Computed values

monoclinic NaLiFe<sub>2</sub>Si<sub>4</sub>O<sub>12</sub> (C2); derived from the RPA on the spins' coupling (on r2SCAN+U's orbitals) (remark: too small to rank the orders); ΔE<sub>RPA</sub> = E(FM) − E(lowest antiparallel order) 4.3 meV per magnetic atom